First-principles data

O2 Sn1 (space group P6_222) by GGA-PBEsol → unit-cell volume 203.5 Å³, number of atoms in the cell 9
Mo2Al (space group P-3m1) by r²SCAN → unit-cell volume 45.95 Å³, number of atoms in the cell 3, volume per atom 15.32 Å³
Ga1 O3 Sc1 (space group R3c) by SevenNet-l3i5 (machine-learned potential) → unit-cell volume (hexagonal axes, 30 atoms) 329.9 Å³, volume per atom 11.00 Å³
RbPbCo2Br8 (space group R-3) by r2SCAN+U+rVV10 → unit-cell volume (hexagonal axes) 1138 Å³, number of formula units Z 3
HfRh (space group Pm-3m) by MACE-MPA-0 (a learned potential that was trained on PBE), at its own relaxed structure and not DFT's → unit-cell volume (Z = 1) 35.06 Å³
Nb3Sb (space group Pm-3n) by PET-OMat-S (machine-learned potential) → unit-cell volume (8 atoms) 150.5 Å³
RbTlAgI3 (space group P21/m) by r2SCAN+rVV10 → unit-cell volume 506.6 Å³, number of formula units Z 2
NH4Mo6S12·3NH3 (space group Pc) by r2SCAN+rVV10 → unit-cell volume (70 atoms) 999.6 Å³
Pb1 S1 Se1 Zn1 (space group P4/mmm) by PET-OMat-S (machine-learned potential) → unit-cell volume (4 atoms) 95.28 Å³, volume per atom 23.82 Å³
As1 K1 Li1 Rb1 (space group R3m) by r2SCAN+rVV10 → unit-cell volume (hexagonal axes, 12 atoms) 379.4 Å³
Ag1 F1 (space group R-3m) by r²SCAN → unit-cell volume (hexagonal axes) 86.10 Å³, number of atoms in the cell 6
ordered Mg0.4Cd0.6Te (space group I-4m2) by MACE-MPA-0 (machine-learned potential) → unit-cell volume 719.4 Å³, number of atoms in the cell 20
Al1 La2 O6 Y1 (space group P4/mmm) by SevenNet-0 (machine-learned potential) → unit-cell volume 136.8 Å³, number of atoms in the cell 10
Lu1 Rb1 Te2 (space group P-3m1) by r2SCAN+rVV10 → unit-cell volume 143.2 Å³, number of atoms in the cell 4
Li3 O8 Rh1 Sc3 (space group R-3m) by r²SCAN → unit-cell volume (hexagonal axes) 477.4 Å³, number of formula units Z 3, volume per atom 10.61 Å³
cubic ZrC by GGA-PBE → unit-cell volume (Z = 4) 105.4 Å³